Calculated properties

BiBO3 (Pna2_1, no. 33) by DFT (r2SCAN) → upper-bound estimate of the polarization reversal barrier E_b 1524 meV atom⁻¹, intrinsic coercive field E_c (upper bound) 1339 MV/cm, energy of the nonpolar reference structure relative to the polar phase 322 meV atom⁻¹